Calculated properties

[DFT-PBEsol] PtHgO2 (space group P21/c): unit cell volume (Z = 2) = 119.0 Å³
[PET-OMat-S (machine-learned potential)] Cu5 W1 (space group C2/m): unit cell volume = 152.4 Å³, number of formula units Z = 2
[DFT-PBEsol] As5 Ga1 In6 P2 (space group R3m): unit cell volume (hexagonal axes) = 1116 Å³, number of atoms in the cell = 42, volume per atom = 26.58 Å³
[DFT-r2SCAN] InAlTiGeO6 (space group C2): unit cell volume (Z = 4) = 798.4 Å³, volume per atom = 19.96 Å³
[r²SCAN+rVV10] As1 I3 Ra3 (space group R3c): unit cell volume (hexagonal axes, Z = 6) = 1803 Å³
[DFT-r2SCAN] Bi4 In4 Pb1 (space group P3m1): unit cell volume = 701.3 Å³, number of atoms in the cell = 18
[DFT-HSE06] rutile (titania): unit cell volume = 61.78 Å³, number of formula units Z = 2, volume per atom = 10.30 Å³
[r²SCAN+D3(BJ)] C4H12Si (space group Pnma): unit cell volume (68 atoms) = 624.6 Å³
[DFT-PBEsol] Co1 Mn3 Si2 V2 (space group R3m): unit cell volume (hexagonal axes) = 260.6 Å³, number of formula units Z = 3
[DFT-r2SCAN] Y3Pt2Si4 (space group C2/m): unit cell volume (18 atoms) = 355.0 Å³
[DFT-PBE] TaIrSi (space group Pnma): unit cell volume (12 atoms) = 179.2 Å³, volume per atom = 14.93 Å³
[MS-PBEl] Cr4 Ti1 V1 (space group F-43m): unit cell volume (Z = 4) = 303.7 Å³, volume per atom = 12.65 Å³
[PET-MAD-S 1.6 (machine-learned potential)] Ge1 Mo2 Rh12 Sn1 (space group I4/mmm): unit cell volume = 454.6 Å³, number of formula units Z = 2
[DFT-r2SCAN] B2 Fe2 Mn1 Ni1 (space group Fmm2): unit cell volume = 221.0 Å³, number of atoms in the cell = 24
[PET-OMat-S (machine-learned potential)] hafnium mononitride (HfN) (space group P6_3/mmc): unit cell volume = 48.57 Å³, number of formula units Z = 2, volume per atom = 12.14 Å³
[r²SCAN+D4] SrMgAg2AlIn (space group C2/m): unit cell volume (24 atoms) = 561.6 Å³
[DFT-r2SCAN] digallium tritelluride (Ga2Te3) (space group Imm2): unit cell volume (Z = 2) = 322.9 Å³
[DFT-r2SCAN] Ga1 O1 Sc4 Zn1 (space group Cmcm): unit cell volume (Z = 4) = 511.8 Å³
[vdW-DF2] Cs2SnCl4Br2 (space group C2/m): unit cell volume = 620.9 Å³, number of atoms in the cell = 18
[GFN1-xTB (tight binding)] As1 B2 N1 (space group Pm): unit cell volume (Z = 3) = 118.7 Å³
[DFT-HSE06] Ge1 Ni1 O2 (space group Pnma): unit cell volume (16 atoms) = 235.0 Å³
[DFT-r2SCAN] Cu2 Pt1 Ti1 (space group P4/mmm): unit cell volume (Z = 1) = 54.67 Å³
[DFT-PBEsol] Hf3Zr3Al2N2 (space group Amm2): unit cell volume (20 atoms) = 334.2 Å³
[DFT-r2SCAN] In1 Mg1 Zr2 (space group Pmmm): unit cell volume (Z = 1) = 87.81 Å³